Simulation summary

Within r2SCAN+rVV10, Cs2Li4SrGe16Si8P24 (space group P4/m) is found to have a net moment per formula unit of 0.00 μB. Ac3Cu4Si4 (space group I4/mmm, no. 139) was studied in r2SCAN, where its net magnetic moment equals 0.00 μB per formula unit.